Calculated properties

CuSiO3 (space group Pmn21) was studied in DFT-LDA, where its unit cell volume equals 115.3 Å³, its number of formula units Z equals 2 and its volume per atom equals 11.53 Å³. PbGe$_{2}$Si$_{3}$N$_{8}$ (space group Pm, No. 6) was studied in MACE-MPA-0 (machine-learned potential), where its unit cell volume (14 atoms) equals 174.0 Å³. Within r²SCAN, Rb$_{2}$ZrO$_{3}$ (rubidium metazirconate) (space group Cmcm, No. 63) is found to have a unit cell volume of 469.4 Å³ and a number of formula units Z of 4. Within r²SCAN, AgTl2TaO4 (space group Cm) is found to have a unit cell volume (16 atoms) of 301.9 Å³. NaCl-type tin antimonide was studied in optB86b-vdW, where its unit cell volume (Z = 4) equals 232.9 Å³ and its volume per atom equals 29.11 Å³. Within optB86b-vdW, Bi$_{2}$InAlSe$_{6}$ (space group P3m1, No. 156) is found to have a unit cell volume (10 atoms) of 274.5 Å³ and a volume per atom of 27.45 Å³. NiMnF6 (space group R-3) was studied in r²SCAN+U, where its unit cell volume (hexagonal axes) equals 275.0 Å³, its number of atoms in the cell equals 24 and its volume per atom equals 11.46 Å³. In$_{2}$Ga$_{3}$BN$_{6}$ (space group P$\bar{6}$, No. 174) was studied in rev-vdW-DF2, where its unit cell volume equals 189.0 Å³ and its number of atoms in the cell equals 12. Within PET-OMat-S (machine-learned potential), AuAgSn$_{2}$ (space group Pmma, No. 51) is found to have a unit cell volume (8 atoms) of 192.4 Å³ and a volume per atom of 24.05 Å³. Within GGA-PBEsol, CaPd$_{2}$As$_{2}$ (space group I4/mmm, No. 139) is found to have a unit cell volume (Z = 2) of 185.8 Å³. 2-MnP4 (space group P-1) was studied in MS2, where its unit cell volume equals 144.9 Å³ and its number of atoms in the cell equals 10. Within r²SCAN, VRh$_{4}$Zn$_{3}$ (space group R$\bar{3}$m, No. 166) is found to have a unit cell volume (hexagonal axes, Z = 3) of 319.4 Å³. Within GGA-PBE, MnP$_{2}$FeO$_{6}$ (space group R3, No. 146) is found to have a unit cell volume (hexagonal axes) of 470.2 Å³ and a number of atoms in the cell of 30. Within MACE-MPA-0 (machine-learned potential), Cd$_{2}$Zn$_{3}$S$_{5}$ (space group I$\bar{4}$m2, No. 119) is found to have a unit cell volume (20 atoms) of 449.1 Å³. Within optB88-vdW, 2H-WSSe (space group P6$_{3}$mc, No. 186) is found to have a unit cell volume (Z = 2) of 119.3 Å³. Ga2Al2BAs5 (space group R3m) was studied in r²SCAN50, where its unit cell volume (hexagonal axes, Z = 3) equals 614.7 Å³ and its volume per atom equals 20.49 Å³. Ba3LaO6Ru (space group R-3c) was studied in r²SCAN, where its unit cell volume (hexagonal axes) equals 1112 Å³ and its number of atoms in the cell equals 66. Ba$_{4}$Bi$_{3}$ScO$_{12}$ (space group Im$\bar{3}$m, No. 229) was studied in r²SCAN, where its unit cell volume equals 629.6 Å³, its number of atoms in the cell equals 40 and its volume per atom equals 15.74 Å³. Within MACE-MPA-0+D3(BJ) (machine-learned potential), In$_{2}$Al$_{2}$AsSb$_{3}$ (space group Pmm2, No. 25) is found to have a unit cell volume of 239.6 Å³ and a number of formula units Z of 1. MgInAlTe4 (space group I-4) was studied in r²SCAN+rVV10, where its unit cell volume (14 atoms) equals 470.4 Å³. Within r²SCAN+D3(BJ), CdSn$_{3}$Zn$_{2}$O$_{6}$ (space group Cmm2, No. 35) is found to have a unit cell volume (Z = 2) of 405.8 Å³. GeSnO$_{2}$ (space group P4/nmm, No. 129) was studied in rev-vdW-DF2, where its unit cell volume equals 129.1 Å³, its number of formula units Z equals 2 and its volume per atom equals 16.13 Å³. Within HSE, Sr2LuOsO6 (space group P21/c) is found to have a unit cell volume (Z = 2) of 268.6 Å³. Within r²SCAN, MoWS$_{6}$ (space group P4/n, No. 85) (remark: doubtful: it relaxed to a cell whose proportions differ from the given one's by over 8%) is found to have a unit cell volume (16 atoms) of 401.4 Å³.